Within r²SCAN+U, Ni3B7O13I (F-43c) is found to have a vibrational entropy at 50 K of 24 J/(mol K), a vibrational entropy at 100 K of 72 J/(mol K), a vibrational entropy at 200 K of 182 J/(mol K), a vibrational entropy at 298 K of 293 J/(mol K), a vibrational entropy at 600 K of 581 J/(mol K) and a vibrational entropy at 1000 K of 847 J/(mol K).
NiNb4Si (I422) was studied in r2SCAN, where its E_hull equals 9 meV/atom, its energy of cohesion equals 6.28 eV per atom, its DOS at the Fermi level equals 0.83 per eV per atom, its bare Sommerfeld coefficient equals 11.64 mJ/(mol K²) and its density ρ equals 7.95 g/cm3.
beta-nickel monoaluminide (NiAl) was studied in first-order quasi-harmonic phonons in HSE06 (with r²SCAN's k-mesh correction), where its mean linear thermal expansivity αV/3 at 300 K from HSE06 equals 12.3 ppm/K, its mean αL (HSE06, 300–1000 K) equals 13.3 ppm/K, its mode-averaged Gruneisen parameter ⟨γ⟩ from HSE06 at T = 300 K equals 1.95, its HSE06 thermal pressure coefficient at 300 K equals 6.16 MPa/K, its B_Reuss at 300 K from HSE06 equals 162.5 GPa and its constant-pressure heat capacity Cp at 300 K (HSE06) equals 46.0 J/(mol K). In the lab, NiAl (Pm-3m) shows a linear thermal expansion coefficient of 15 10⁻⁶/K, a bulk modulus of 166 GPa and a heat capacity of 10.984 cal/(mol K) (298 K).
NiWAs2 (P63/mmc) was studied in PBEsol+DMFT, where its electronic specific heat coefficient equals 3.216 mJ/(mol K²).
Mn2Cu2Eu3Ba2O12 (I4/mmm) was studied in r²SCAN+U, where its E_hull equals 3 meV/atom, its DOS at the Fermi level equals 0.49 per eV per atom, its bare Sommerfeld coefficient equals 24.1 mJ/(mol K²) and its density ρ equals 7.27 g/cm3.
V2TlBr6 (C2/m) was studied in r²SCAN+U+rVV10, where its E_hull equals 38 meV/atom, its DOS at the Fermi level equals 0.43 per eV per atom, its bare Sommerfeld coefficient equals 9.18 mJ/(mol K²), its density ρ equals 4.76 g/cm3 and its formation enthalpy with spin-orbit coupling equals -1.027 eV per atom.
MnBiBa2O6 (Fm-3m) was studied in r²SCAN+U, where its E_hull equals 52 meV/atom, its DOS at the Fermi level equals 0.09 per eV per atom, its bare Sommerfeld coefficient equals 2.0 mJ/(mol K²), its density ρ equals 7.51 g/cm3 and its formation enthalpy with spin-orbit coupling equals -2.211 eV per atom.
Within PET-OMAD-S (machine-learned potential), perovskite AlTi3C is found to have an average linear thermal expansion coefficient at 300 K of 5.904 ppm/K, a Grüneisen parameter at 300 K of 1.111, a CP(T = 300 K) of 101.85 J/(mol K) and a S(298.15 K) of 104.05 J/(mol K).
Within PBEsol+DMFT, AlNiCoNb (F-43m) (under 3 GPa pressure) is found to have an electronic specific heat coefficient of 17.668 mJ/(mol K²).
In2ZnLa (Cmcm) was studied in r2SCAN, where its E_hull equals 101 meV/atom, its energy of cohesion equals 3.02 eV per atom, its DOS at the Fermi level equals 0.47 per eV per atom, its bare Sommerfeld coefficient equals 4.40 mJ/(mol K²) and its density ρ equals 7.25 g/cm3.
Ti2CuSb3 (P-4m2) (+5.4% shear, axes [100] and [001]) was studied in PBEsol+DMFT, where its electronic specific heat coefficient equals 14.982 mJ/(mol K²).
ZnRhNiSc (F-43m) was studied in r2SCAN, where its E_hull equals 51 meV/atom, its energy of cohesion equals 4.51 eV per atom, its DOS at the Fermi level equals 0.48 per eV per atom, its bare Sommerfeld coefficient equals 4.56 mJ/(mol K²) and its density ρ equals 8.00 g/cm3.